Simulation summary

pyrochroite Mn(OH)2 (P-3m1, #164)
functional: r2SCAN+U, by a search for non-collinear orders
net moment with spins free to turn: 0.00 μB per formula unit

PdAg4 (C2/m, #12)
functional: r²SCAN
states at the Fermi level per eV per atom of its element (Pd 4d): 0.23
states at the Fermi level per eV per atom of its element (Ag 4d): 0.040